| Crystal | Space group | Method | Remark | Result |
|---|---|---|---|---|
| La2Ni4Ga5 | Fmmm, orthorhombic | r2SCAN | - | elastic tensor component C11 168 GPa; elastic tensor component C12 70.8 GPa; elastic tensor component C13 87.0 GPa; elastic tensor component C22 142 GPa; elastic tensor component C23 83.1 GPa; elastic tensor component C33 168 GPa |
| AgVP2S6 | P2/c | r2SCAN+rVV10 | - | elastic tensor component C46 -3.7 GPa |
| La6ScIn5 | P2/m, monoclinic | r2SCAN | - | elastic tensor component C11 90.2 GPa; elastic tensor component C12 36.6 GPa; elastic tensor component C13 23.9 GPa; elastic tensor component C22 53.5 GPa; elastic tensor component C23 33.3 GPa; elastic tensor component C33 78.6 GPa |
| LiCSO3F3 | P21/c, monoclinic | r2SCAN+rVV10 | - | elastic tensor component C44 5.8 GPa; elastic tensor component C55 7.5 GPa; elastic tensor component C66 11.2 GPa; elastic tensor component C15 -1.7 GPa; elastic tensor component C25 -0.5 GPa; elastic tensor component C35 2.8 GPa |
| Co3GeN | Cmcm, orthorhombic | r2SCAN | - | elastic tensor component C44 116 GPa; elastic tensor component C55 74.9 GPa; elastic tensor component C66 74.5 GPa |
| La2Pt3Si | Pmm2 | r2SCAN | - | elastic tensor component C11 113 GPa; elastic tensor component C12 88.7 GPa; elastic tensor component C13 75.7 GPa; elastic tensor component C22 174 GPa; elastic tensor component C23 128 GPa; elastic tensor component C33 186 GPa |
| Y2MnB10 | Pbam, orthorhombic | r2SCAN | - | elastic tensor component C44 72.0 GPa; elastic tensor component C55 71.8 GPa; elastic tensor component C66 198 GPa |
| K4PdAs2S8 | P-1, triclinic | r2SCAN+rVV10 | - | elastic tensor component C45 1.1 GPa; elastic tensor component C46 0.6 GPa; elastic tensor component C56 -2.7 GPa |
| Cu2PdO4 | P-1 | r2SCAN | - | elastic tensor component C11 253 GPa; elastic tensor component C12 143 GPa; elastic tensor component C13 112 GPa; elastic tensor component C22 251 GPa; elastic tensor component C23 120 GPa; elastic tensor component C33 227 GPa |
| Bi5Rh2O12 | C2/m, monoclinic | r2SCAN | - | elastic tensor component C44 44.4 GPa; elastic tensor component C55 45.9 GPa; elastic tensor component C66 51.6 GPa; elastic tensor component C15 14.3 GPa; elastic tensor component C25 -2.6 GPa; elastic tensor component C35 -7.4 GPa |
| Fe2P2O7 | P-1, triclinic | r2SCAN+U | - | elastic tensor component C44 67.2 GPa; elastic tensor component C55 58.7 GPa; elastic tensor component C66 82.4 GPa; elastic tensor component C14 -5.7 GPa; elastic tensor component C15 12.9 GPa; elastic tensor component C16 13.7 GPa |
| V7Cr | I4/mmm, tetragonal | r2SCAN | elastically unstable | elastic tensor component C11 176 GPa; elastic tensor component C12 192 GPa; elastic tensor component C13 105 GPa; elastic tensor component C33 234 GPa; elastic tensor component C44 8.4 GPa; elastic tensor component C66 71.5 GPa |